DFT results

With DFT-r2SCAN, we obtain for orthorhombic Y₃Cu₁₁ (Immm) a unit cell volume of 432.6 Å³, a number of atoms in the cell of 28 and a volume per atom of 15.45 Å³.
Calculations on cubic MgCd₇Te₈ (F4̄3m) with HSEsol yield a unit cell volume of 2176 Å³, a number of formula units Z of 4 and a volume per atom of 34.00 Å³.
Calculations on Lu2TaNbO8 (Immm) with DFT-r2SCAN yield a unit cell volume of 308.4 Å³ and a number of formula units Z of 2.
With MACE-MPA-0 (machine-learned potential), we obtain for monoclinic Sn₂Nb₂O₇ (C2/m) a unit cell volume of 330.2 Å³, a number of formula units Z of 2 and a volume per atom of 15.01 Å³.
With DFT-HSE06, we obtain for beta-Cr2N (P-31m) a unit cell volume of 82.98 Å³ and a number of formula units Z of 3.
With r²SCAN+rVV10, we obtain for AuSi (Imma) a unit cell volume (8 atoms) of 156.2 Å³.
Calculations on monoclinic In₂Al₅AsSb₆ (Cm) with PET-MAD-S 1.6 (machine-learned potential) yield a unit cell volume (28 atoms) of 836.5 Å³.
Calculations on rhombohedral Nb₂GaC (R3̄m) with vdW-DF2 yield a unit cell volume (hexagonal axes) of 188.3 Å³, a number of atoms in the cell of 12 and a volume per atom of 15.69 Å³.
With DFT-r2SCAN, we obtain for orthorhombic BaPtTlSn₂ (Imm2) a unit cell volume (Z = 2) of 278.4 Å³.
Calculations on hexagonal Ta₂Tc₃Fe (P6₃/mmc) with DFT-PBE yield a unit cell volume (Z = 2) of 183.5 Å³.
With DFT-PBE, we obtain for rhombohedral NaLuS₂ (R3̄m) a unit cell volume (hexagonal axes, 12 atoms) of 264.6 Å³.
With r²SCAN+rVV10, we obtain for orthorhombic Nb₂B₃Sb (Cmcm) a unit cell volume of 315.4 Å³ and a number of formula units Z of 4.
With DFT-r2SCAN, we obtain for Na3BeZn2P3 (Cmcm) a unit cell volume (Z = 4) of 679.3 Å³ and a volume per atom of 18.87 Å³.
With DFT-r2SCAN, we obtain for rhombohedral TlRbSn₂O₃ (R3̄m) a unit cell volume (hexagonal axes) of 475.6 Å³ and a number of formula units Z of 3.
With DFT-r2SCAN, we obtain for tetragonal RhIr₃Al₄ (I4/mmm) a unit cell volume (16 atoms) of 213.8 Å³.
With DFT-PBEsol, we obtain for tetragonal MgLi₂SnSe₄ (I4̄) a unit cell volume (16 atoms) of 408.9 Å³.
Calculations on orthorhombic CoRu₃Cu₃ (Imm2) with PET-OMat-S (machine-learned potential) yield a unit cell volume of 178.0 Å³ and a number of atoms in the cell of 14.
Calculations on monoclinic Sb₃AsSe₆ (P2₁/m) with r²SCAN+rVV10 yield a unit cell volume of 558.4 Å³ and a number of formula units Z of 2.
Calculations on monoclinic Sn₂CO₆ (C2) with PBE+rVV10L (remark: doubtful: it relaxed to a cell whose proportions differ from the given one's by over 8%) yield a unit cell volume (18 atoms) of 223.1 Å³.
With DFT-r2SCAN, we obtain for MgNi2-type ThMg₂ a unit cell volume (24 atoms) of 625.9 Å³.
With DFT-HSE06, we obtain for LaPd2Ga3 (P6/mmm) a unit cell volume (Z = 1) of 110.6 Å³.
With r²SCAN+U, we obtain for trigonal Ca₂TiF₆ (P3̄m1) a unit cell volume (Z = 1) of 114.7 Å³.
With r²SCAN+D3(BJ), we obtain for 1T-PtS₂ (P3̄m1) a unit cell volume (Z = 1) of 55.49 Å³.
Calculations on cubic Cu₃AgI₄ (P4̄3m) with DFT-r2SCAN yield a unit cell volume (8 atoms) of 233.1 Å³ and a volume per atom of 29.14 Å³.